Computed values

## TiCu2Al (P4mm)
DFT (PBE) results
unit-cell volume (Z = 1): 55.79 Å³
volume per atom: 13.95 Å³

## LuYTa2O8 (C2)
SevenNet-l3i5 (machine-learned potential) results
unit-cell volume (Z = 2): 295.7 Å³

## tungsten
CHGNet 0.3.0 (machine-learned potential) results
unit-cell volume (2 atoms): 32.32 Å³

## Cs4TeO5 (I4)
hybrid DFT (HSE06) results
unit-cell volume: 489.6 Å³
number of formula units Z: 2

## LaAgAlTaO6 (F-43m)
DFT (r2SCAN) results
unit-cell volume (Z = 4): 463.2 Å³

## Gd3Ni3Bi4 (I-43d)
DFT (PBE) results
unit-cell volume: 934.4 Å³
number of atoms in the cell: 40

## L10 NiFe (P4/mmm)
DFT (PBEsol) results
unit-cell volume: 21.50 Å³
number of atoms in the cell: 2

## KGdCuWO6 (P21/m)
hybrid DFT (HSE06) results
unit-cell volume (Z = 2): 267.6 Å³

## BiIr2NbS8 (Pmn21)
r2SCAN+D3(BJ) results
unit-cell volume: 493.6 Å³
number of formula units Z: 2
volume per atom: 20.56 Å³

## RaCd2Sb2 (P-3m1)
LDA+SOC results
unit-cell volume: 158.4 Å³
number of formula units Z: 1

## Sb2S2Se (R3m)
vdW-DF results
unit-cell volume (hexagonal axes, 15 atoms): 428.7 Å³

## Be2GeF6 (C2)
r2SCAN+rVV10 results
unit-cell volume: 220.1 Å³
number of formula units Z: 2

## ScTaGa (P4/nmm)
PET-OMat-S (machine-learned potential) results
unit-cell volume: 117.9 Å³
number of formula units Z: 2

## PtSn (Pm-3m)
MS0 results
unit-cell volume: 36.10 Å³
number of atoms in the cell: 2

## cadmium(II) iodide (P42/nmc)
rVV10 results
unit-cell volume: 245.8 Å³
number of formula units Z: 2

## ordered ScAl0.5In2.5 (I4/mmm)
PET-OMAD-S (machine-learned potential) results
unit-cell volume (16 atoms): 337.4 Å³
volume per atom: 21.09 Å³

## AgCuAl2Se4 (I-42m)
hybrid DFT (HSE06) results
unit-cell volume: 372.4 Å³
number of formula units Z: 2

## Na2Au3Zn14 (R-3m)
DFT (r2SCAN) results
unit-cell volume (hexagonal axes): 934.2 Å³
number of formula units Z: 3

## Ti4Ir2Si3Ge (Amm2)
HSEsol results
unit-cell volume: 287.5 Å³
number of atoms in the cell: 20

## Ag2MgZnH6 (Fm-3m)
DFT (PBEsol) results
unit-cell volume: 392.4 Å³
number of atoms in the cell: 40

## Zn4MnTe4S (I-4)
r2SCAN+rVV10 results
unit-cell volume (20 atoms): 533.0 Å³

## CsCl-type TmAu (Pm-3m)
DFT (r2SCAN) results
unit-cell volume: 43.64 Å³
number of formula units Z: 1

## MoNi3 (Pmmm)
OFR2 results
unit-cell volume (4 atoms): 46.31 Å³

## Ti2V5W5Cd6 (Pmm2)
DFT (r2SCAN) results
unit-cell volume (Z = 1): 310.0 Å³

## BaSrZnWO6 (F-43m)
DFT (PBEsol) results
unit-cell volume (40 atoms): 515.1 Å³

## yttrium monotelluride (P4/nmm)
r2SCAN+rVV10 results
unit-cell volume (Z = 2): 115.2 Å³
volume per atom: 28.80 Å³

## Zn3PCl2I (Pm)
PBEsol+D3(BJ) results
unit-cell volume: 170.9 Å³
number of formula units Z: 1

## Y2Sc4In2PN (I4/mmm)
SevenNet-l3i5 (machine-learned potential) results
unit-cell volume (20 atoms): 439.8 Å³

## ZrTi3Si2Ge2 (Pm)
SevenNet-l3i5 (machine-learned potential) results
unit-cell volume: 131.1 Å³
number of formula units Z: 1

## W4O4(PO4)5 (Cc)
r2SCAN+U results
unit-cell volume (Z = 4): 1905 Å³
volume per atom: 14.43 Å³

## InGaPAs (P3m1)
PET-MAD-S 1.6 (machine-learned potential) results
unit-cell volume: 193.9 Å³
number of formula units Z: 2
volume per atom: 24.24 Å³

## rock-salt gallium(III) phosphide
PET-OMat-S (machine-learned potential) results
unit-cell volume: 137.5 Å³
number of atoms in the cell: 8